Ca2FeAlPO3 in P4/nmm, no. 129 was studied in DFT (r2SCAN), where its Fe 3d PDOS per atom integrated over occupied states equals 6.9, its occupied Fe 3d band center relative to the Fermi level equals -2.75 eV, its Al 3p PDOS per atom integrated over occupied states equals 0.7, its occupied Al 3p band center relative to the Fermi level equals -6.09 eV, its P 3p PDOS per atom integrated over occupied states equals 4.2 and its occupied P 3p band center relative to the Fermi level equals -3.96 eV.
Y3Pt5Si in Imma was studied in DFT (r2SCAN), where its Y 4d PDOS per atom integrated over occupied states equals 2.0, its occupied Y 4d band center relative to the Fermi level equals -2.94 eV, its Pt 5d PDOS per atom integrated over occupied states equals 9.0, its occupied Pt 5d band center relative to the Fermi level equals -3.45 eV, its Si 3p PDOS per atom integrated over occupied states equals 2.9 and its occupied Si 3p band center relative to the Fermi level equals -4.63 eV.
HfRuGa in P-62m, no. 189 was studied in DFT (r2SCAN), where its Hf 5d PDOS per atom integrated over occupied states equals 3.0, its occupied Hf 5d band center relative to the Fermi level equals -2.54 eV, its Ru 4d PDOS per atom integrated over occupied states equals 7.3, its occupied Ru 4d band center relative to the Fermi level equals -2.49 eV, its Ga 4s PDOS per atom integrated over occupied states equals 1.1 and its occupied Ga 4s band center relative to the Fermi level equals -7.36 eV.
Within DFT (r2SCAN), Cr4Rh3Ir2 in C2/m, no. 12 is found to have a Cr 3d PDOS per atom integrated over occupied states of 4.9, an occupied Cr 3d band center relative to the Fermi level of -2.03 eV, a Rh 4d PDOS per atom integrated over occupied states of 8.2, an occupied Rh 4d band center relative to the Fermi level of -2.97 eV, an Ir 5d PDOS per atom integrated over occupied states of 7.9 and an occupied Ir 5d band center relative to the Fermi level of -3.25 eV.
Within DFT (r2SCAN), La3YO6 in Ia-3, no. 206 is found to have an O 2p PDOS per atom integrated over occupied states of 4.8 and an oxygen 2p band centre (filled states only, valence band top at zero) of -1.31 eV.
Within DFT (r2SCAN), Sc3Fe2Ga6 in Pnma, no. 62 is found to have a Sc 3d PDOS per atom integrated over occupied states of 1.9, an occupied Sc 3d band center relative to the Fermi level of -1.88 eV, a Fe 3d PDOS per atom integrated over occupied states of 6.8, an occupied Fe 3d band center relative to the Fermi level of -2.46 eV, a Ga 4s PDOS per atom integrated over occupied states of 1.1 and an occupied Ga 4s band center relative to the Fermi level of -6.92 eV.
Within DFT (r2SCAN), La3AuAl3 in C2/m is found to have an Al 3p PDOS per atom integrated over occupied states of 2.2 and an occupied Al 3p band center relative to the Fermi level of -1.69 eV.
Within r2SCAN+U, Ba3MnPu2O9 in P321, no. 150 is found to have a Ba 5p PDOS per atom integrated over occupied states of 5.9, a barium 5p band centre (filled states only, valence band top at zero) of -12.18 eV, a Mn 3d PDOS per atom integrated over occupied states of 5.0, a manganese 3d band centre (filled states only, valence band top at zero) of -2.70 eV, a Pu 6d PDOS per atom integrated over occupied states of 1.6 and a plutonium 6d band centre (filled states only, valence band top at zero) of -3.95 eV.
Within r2SCAN+U+rVV10, CuGa2(SeO3)4 in P2_1/c, no. 14 is found to have a Se 4p PDOS per atom integrated over occupied states of 2.1, a selenium 4p band centre (filled states only, valence band top at zero) of -4.84 eV, an O 2p PDOS per atom integrated over occupied states of 4.9 and an oxygen 2p band centre (filled states only, valence band top at zero) of -2.93 eV.
Ba12SrCa3Ru8O36 in P-3m1, no. 164 was studied in DFT (r2SCAN), where its Ba 5p PDOS per atom integrated over occupied states equals 5.9, its barium 5p band centre (filled states only, valence band top at zero) equals -11.59 eV, its Ru 4d PDOS per atom integrated over occupied states equals 5.6, its ruthenium 4d band centre (filled states only, valence band top at zero) equals -4.25 eV, its O 2p PDOS per atom integrated over occupied states equals 5.1 and its oxygen 2p band centre (filled states only, valence band top at zero) equals -2.72 eV.
Within r2SCAN+rVV10, Cs6UO6 in R-3 is found to have an O 2p PDOS per atom integrated over occupied states of 5.0 and an oxygen 2p band centre (filled states only, valence band top at zero) of -1.24 eV.
Ba6Au2O in P21/c was studied in DFT (r2SCAN), where its Ba 5p PDOS per atom integrated over occupied states equals 6.0, its occupied Ba 5p band center relative to the Fermi level equals -14.45 eV, its Au 5d PDOS per atom integrated over occupied states equals 9.8, its occupied Au 5d band center relative to the Fermi level equals -4.60 eV, its O 2p PDOS per atom integrated over occupied states equals 5.3 and its occupied O 2p band center relative to the Fermi level equals -3.88 eV.
Y3Pt8In in R3m, no. 160 was studied in DFT (r2SCAN), where its In 5p PDOS per atom integrated over occupied states equals 2.0 and its occupied In 5p band center relative to the Fermi level equals -3.94 eV.
Pb2PaMoO6 in C2/m was studied in r2SCAN+U, where its Pa 5f PDOS per atom integrated over occupied states equals 1.6, its protactinium 5f band centre (filled states only, valence band top at zero) equals -3.21 eV, its Mo 4d PDOS per atom integrated over occupied states equals 4.0, its molybdenum 4d band centre (filled states only, valence band top at zero) equals -2.71 eV, its O 2p PDOS per atom integrated over occupied states equals 4.8 and its oxygen 2p band centre (filled states only, valence band top at zero) equals -3.58 eV.
Within DFT (r2SCAN), Rb2SrCeO4 in P2/m, no. 10 is found to have a Rb 4p PDOS per atom integrated over occupied states of 5.9, a rubidium 4p band centre (filled states only, valence band top at zero) of -10.18 eV, a Ce 5d PDOS per atom integrated over occupied states of 1.5, a cerium 5d band centre (filled states only, valence band top at zero) of -1.75 eV, a Ce 4f PDOS per atom integrated over occupied states of 0.9 and a cerium 4f band centre (filled states only, valence band top at zero) of -0.66 eV.
LaAuZn2Ge in I4mm, no. 107 was studied in DFT (r2SCAN), where its La 5d PDOS per atom integrated over occupied states equals 2.4, its occupied La 5d band center relative to the Fermi level equals -2.60 eV, its La 4f PDOS per atom integrated over occupied states equals 0.2, its occupied La 4f band center relative to the Fermi level equals -1.88 eV, its Au 5d PDOS per atom integrated over occupied states equals 9.6 and its occupied Au 5d band center relative to the Fermi level equals -5.10 eV.